Simulation summary

When monoclinic CaLaO2I in P21/m is calculated with r2SCAN+rVV10, the magnitude of e²qQ/h at the La site is 65.0 MHz, the highest-frequency La NQR line is 13.9 MHz, the electric field gradient V_zz at I is 4.81 ×10²¹ V/m², the electric field gradient asymmetry η at the iodine nucleus is 0.98, the magnitude of e²qQ/h at the I site is 80.0 MHz and the highest-frequency I NQR line is 21.2 MHz.

We ran PBEsol on tetragonal BaCu2S2 in I4/mmm and found that its lowest q = 0 optical phonon frequency ν_opt (minus sign if imaginary) is 75.41 cm⁻¹.